Calculated properties

Au-Li-Zn compound AuLiZn₂ (space group Fm-3m, cubic); vdW-DF-cx; unit-cell volume: 233.0 Å³; number of formula units Z: 4
Y-Fe-In compound Y₃FeIn₅ (space group P-62m, hexagonal); HISS (remark: not the ground state; doubtful); conventional cell volume: 217.7 Å³; number of atoms in the cell: 9
Ta-Mo-Ni-Al compound TaMoNiAl₉ (space group R3, rhombohedral); PET-OMat-S (machine-learned potential); volume of the unit cell (hexagonal axes, 36 atoms): 552.5 Å³; volume per atom: 15.35 Å³
scandium chromium nitride Sc₂CrN₃ (space group C2/m, monoclinic); r2SCAN; volume of the conventional unit cell (Z = 2): 126.7 Å³
B2 InRh; vdW-DF-C09; volume of the conventional unit cell: 33.15 Å³; number of formula units Z: 1
Ti₄AuAsN₂ (space group P-6m2, hexagonal); r2SCAN+D3(BJ)-ATM; volume of the conventional unit cell (8 atoms): 103.8 Å³
CrAlSe3 (space group Cmc21); r2SCAN+rVV10; unit cell volume (Z = 4): 448.6 Å³
Sm-Mg-In compound SmMgIn (space group P-62m, hexagonal); r2SCAN; unit cell volume: 237.4 Å³; number of formula units Z: 3; volume per atom: 26.38 Å³
B₃NAs₂ (space group Imm2, orthorhombic); PET-MAD-S 1.6 (machine-learned potential); cell volume (Z = 2): 129.3 Å³; volume per atom: 10.77 Å³
Al5P2As2Sb (space group R3m); GFN1-xTB (tight binding); unit cell volume (hexagonal axes): 664.3 Å³; number of atoms in the cell: 30
strontium yttrium lithium selenide SrYLiSe₃ (space group Cmcm, orthorhombic); r2SCAN; unit-cell volume (24 atoms): 603.4 Å³
LaSH (space group P4/nmm, tetragonal); SevenNet-0 (machine-learned potential); conventional cell volume: 110.1 Å³; number of formula units Z: 2; volume per atom: 18.35 Å³
Zr₂MoO₆F₂ (space group Cmm2, orthorhombic); r2SCAN+rVV10; conventional cell volume: 287.8 Å³; number of formula units Z: 2
lead manganese plutonium oxide PbMnPuO₆ (space group P-31c, trigonal); r2SCAN; volume of the unit cell: 257.2 Å³; number of atoms in the cell: 18
Ba₈CuZnGa₂N₈ (space group Pmmm, orthorhombic); optB86b-vdW; conventional cell volume (Z = 1): 441.0 Å³
strontium lithium nitride SrLiN (space group I4mm, tetragonal); WC; volume of the unit cell: 94.00 Å³; number of atoms in the cell: 6
Bi (space group I4/mmm); rVV10 (remark: doubtful); cell volume (2 atoms): 64.65 Å³; volume per atom: 32.33 Å³
BaPb2N2 (space group P-3m1); PET-OMAD-S (machine-learned potential); unit cell volume (Z = 1): 112.2 Å³
rubidium manganese scandium selenide RbMnScSe₃ (space group Cmcm, orthorhombic); r2SCAN+rVV10; unit-cell volume (24 atoms): 634.6 Å³
yttrium nickel germanide Y₄Ni₃Ge (space group Pmm2, orthorhombic); r2SCAN; conventional cell volume: 167.4 Å³; number of formula units Z: 1
TiO (titanium(II) oxide) (space group P-62m, hexagonal); r2SCAN; volume of the conventional unit cell (6 atoms): 61.56 Å³
Ni-Co-Cu compound Ni₅Co₅Cu (space group Cm, monoclinic); EAM (force field); cell volume (22 atoms): 243.9 Å³; volume per atom: 11.09 Å³
vanadium iron fluoride VFeF₆ (space group R-3, rhombohedral); r2SCAN+rVV10; cell volume V (hexagonal axes): 286.7 Å³; number of formula units Z: 3
Sc-Ag-Al-In compound Sc₄Ag₄Al₃In (space group Imm2, orthorhombic); HSE06; unit cell volume (24 atoms): 468.6 Å³; volume per atom: 19.52 Å³
scandium copper selenide ScCuSe₂ (space group R-3m, rhombohedral); LDA; cell volume V (hexagonal axes): 280.9 Å³; number of formula units Z: 3
indium sulfide In₄S₃ (space group Cmc2₁, orthorhombic); r2SCANh; volume of the conventional unit cell: 734.2 Å³; number of atoms in the cell: 28
Ba₃As₂ (tribarium diarsenide) (space group I-42d, tetragonal); PBEsol; unit cell volume (80 atoms): 2882 Å³
Na4BaCu3F12 (space group Im-3); r2SCAN; cell volume V (Z = 2): 515.6 Å³; volume per atom: 12.89 Å³
actinium ruthenium iridium silicide AcRuIrSi₂ (space group I-4m2, tetragonal); r2SCAN; unit cell volume (10 atoms): 189.2 Å³; volume per atom: 18.92 Å³
barium hafnium rhenium oxide Ba₂HfReO₆ (space group P4/mmm, tetragonal); PBE; volume of the unit cell: 140.9 Å³; number of formula units Z: 1
CdSnGe₂P₄ (space group I-4, tetragonal); PET-OMat-S (machine-learned potential); conventional cell volume: 387.4 Å³; number of atoms in the cell: 16
Rh₂OS₂ (space group Pbcn, orthorhombic); r2SCAN+rVV10; unit cell volume (Z = 4): 271.6 Å³